Calculated properties

With r2SCAN+SOC, we obtain for holes in the valence band of 21R-SiC a max. power factor/τ (T = 300 K) of 11 ×10¹⁰ W/(m K² s). With HSE06, we obtain for a Ba3NF3(001) slab in P21/m (outermost layer F, subsurface Ba, from the bulk band edges) a surface ionization energy of 2.26 eV. Calculations on InGeNbO6 in P42nm with r²SCAN yield an average phonon frequency of the In atoms of 175 1/cm, an average phonon frequency of the Ge atoms of 266 1/cm, an average phonon frequency of the Nb atoms of 250 1/cm and an average phonon frequency of the O atoms of 463 1/cm. With r²SCAN, we obtain for B1 ThC a heat of formation of -0.41 eV per atom. Experiment gives it a formation enthalpy of -123.8 kJ/mol, or -0.6416 eV/atom (face-centred cubic, 298 K). Calculations on CaZnSe2 in I-42d with r²SCAN yield a heat of formation of -1.40 eV per atom. Calculations on amorphous Al19Hf19O53.4N8.7 with r2SCAN with HSE06's shift (remark: a learned potential made the glass) yield a theoretical optical band gap Eg from the Tauc plot of 4.576 eV and a n at 633 nm of 2.008. Calculations on Ag2HgGeTe4 in I-4 (ε_biax = -0.75% in the (001) plane) with PBEsol yield a mean atomic volume of 31.2 Å^3/atom. Calculations on a La21Mn8C12Bi7(110) slab in Fm-3m (outermost layer 2 Bi, subsurface 2 La and 4 La) with r²SCAN yield a change in distance of the outermost Bi atoms from the slab midplane on relaxation of -0.29 Å. With N12, we obtain for Nb10Mo in C2/m an electronic density of states near the Fermi level (within about 0.4 eV) of 1.335 states/eV per atom. With HSE06+SOC, we obtain for n-type conduction in Cu2ZnSiTe2S2 in C2 a largest ratio of power factor to scattering time at 300 K with a thermopower of at least 100 μV/K in magnitude of 5.7 ×10¹⁰ W/(m K² s), a largest ratio of power factor to scattering time at 600 K with a thermopower of at least 100 μV/K in magnitude of 18 ×10¹⁰ W/(m K² s) and a largest ratio of power factor to scattering time at 900 K with a thermopower of at least 100 μV/K in magnitude of 41 ×10¹⁰ W/(m K² s). Calculations on BiTa3O10 in Pmm2 with r2SCAN, without spin-orbit coupling, over all directions yield an electron effective mass of 0.79 m_e. With r²SCAN, we obtain for a MgAlON(010) slab in Pca21 (outermost layer MgO, subsurface AlN) a surface LUMO depth below the bulk conduction band minimum of 0.62 eV and an isotropic part of the surface stress tensor (positive for tension) of 0.1 N/m. Calculations on RbCuPuCl5 in C2/c with r2SCAN+rVV10 yield an abs(m_spin) on Pu (SOC) of 4.57 μB and a total spin magnetic moment with spin-orbit coupling of 4.86 μB per formula unit. With PBEsol, we obtain for neutral V_In (site 1 of 2) in In4GaAlN6 in P3 (36 atoms per supercell) a theoretical HOMO-LUMO energy gap ΔEHL of 0.056 eV. Calculations on K2CeCdS4 in P2/m with r2SCAN+rVV10 yield an electron effective mass of 37.00 m_e. Calculations on Sc2AgGa in Fm-3m with OFR2 yield a mean atomic volume of 19.0 Å^3/atom.